DFT results

Ba2OS in R-3m was studied in DFT (PBEsol), where its volume of the conventional unit cell (hexagonal axes) equals 307.4 Å³ and its number of formula units Z equals 3.
Within HSE06 hybrid DFT, Be2ZnO3 in Cmc2_1 is found to have a conventional cell volume of 196.3 Å³ and a number of formula units Z of 4.
Within DFT (PBEsol), AgNaF6 in R-3 is found to have a unit-cell volume (hexagonal axes, 24 atoms) of 350.4 Å³ and a volume per atom of 14.60 Å³.
Zr3Ba8Sb4O24 in P-3m1 was studied in HSE06 hybrid DFT, where its volume of the unit cell equals 565.5 Å³, its number of atoms in the cell equals 39 and its volume per atom equals 14.50 Å³.